We ran r2SCAN on Ti2Re (I4/mmm, no. 139) and found that its unit cell volume is 96.24 Å³ and its number of formula units Z is 2. When Ta2MoAl8Ni (P3m1) is calculated with EAM (force field), the volume of the unit cell is 196.6 Å³ and the number of formula units Z is 1. When Y4Au3Zn (P4/mmm) is calculated with r2SCAN+SOC, the volume of the conventional unit cell (8 atoms) is 182.4 Å³. We ran r2SCAN+U on Sr10Cu5W2Mo3O30 (P-1, no. 2) and found that its unit cell volume is 619.0 Å³ and its number of formula units Z is 1. We ran r2SCAN+rVV10 on K2Au (I4/mmm, no. 139) and found that its unit-cell volume (Z = 2) is 249.3 Å³. We ran r2SCAN+rVV10 on B1 yttrium arsenide and found that its unit-cell volume is 195.6 Å³, its number of formula units Z is 4 and its volume per atom is 24.45 Å³. We ran PET-OMAD-S (machine-learned potential) on GeSi3 (Cm) and found that its conventional cell volume is 494.8 Å³ and its number of formula units Z is 6. When CuNiP (F-43m, no. 216) is calculated with OFR2, the unit cell volume is 149.2 Å³ and the number of atoms in the cell is 12. We ran r2SCAN+D3 on HoTe3 (Cmcm) and found that its conventional cell volume is 472.0 Å³ and its number of formula units Z is 4. When SiSSe (P3m1, no. 156) is calculated with rev-vdW-DF2, the unit cell volume (3 atoms) is 59.99 Å³. We ran MS2 on ScGaO3 (R3c, no. 161) and found that its conventional cell volume (hexagonal axes) is 320.7 Å³ and its number of atoms in the cell is 30. When orthorhombic vanadium pentoxide (Pmmn, no. 59) is calculated with r2SCAN+rVV10, the volume of the conventional unit cell is 172.6 Å³ and the number of formula units Z is 2. When Li2BiSbS6 (R-3, no. 148) is calculated with PBEsol, the unit cell volume (hexagonal axes) is 640.0 Å³ and the number of atoms in the cell is 30. When VSe2 (vanadium diselenide) (P4_2/mnm, no. 136) is calculated with N12, the unit cell volume is 115.2 Å³, the number of atoms in the cell is 6 and the volume per atom is 19.20 Å³. We ran r2SCAN+rVV10 on C10H8O2 (P-1, no. 2) and found that its volume of the conventional unit cell (Z = 2) is 370.0 Å³ and its volume per atom is 9.250 Å³. We ran r2SCAN on Ni11Ge3Si3 (P-62m) and found that its volume of the conventional unit cell is 192.6 Å³, its number of formula units Z is 1 and its volume per atom is 11.33 Å³. We ran r2SCAN on Cs2KSbF6 (Fm-3m) and found that its unit cell volume (40 atoms) is 848.3 Å³. We ran HSE06 on SrSe3 (Pc, no. 7) and found that its unit cell volume is 233.7 Å³ and its number of atoms in the cell is 8. We ran PET-MAD-S 1.6 (machine-learned potential) on MgGaTlSe2Te2 (C2, no. 5) and found that its cell volume is 430.7 Å³ and its number of atoms in the cell is 14. We ran MACE-MPA-0 (machine-learned potential) on InAlO3 (R3c, no. 161) and found that its unit-cell volume (hexagonal axes, Z = 6) is 316.6 Å³. When antifluorite silver telluride (Fm-3m, no. 225) is calculated with LDA, the cell volume is 275.4 Å³ and the number of atoms in the cell is 12. We ran r2SCAN+rVV10 on CdCl2 (cadmium chloride) (R-3m, no. 166) and found that its cell volume V (hexagonal axes) is 222.0 Å³ and its number of atoms in the cell is 9. When C (carbon) (Fd-3m, no. 227) is calculated with PBEsol, the unit cell volume is 44.88 Å³, the number of atoms in the cell is 8 and the volume per atom is 5.610 Å³. We ran r2SCAN on LuYO2Cl2 (P4mm) and found that its cell volume V (Z = 1) is 99.24 Å³.